RhNiAs (P4/nmm) / PET-MAD-S 1.6 (machine-learned potential) / cell volume V 78.42 Å³ / number of formula units Z 2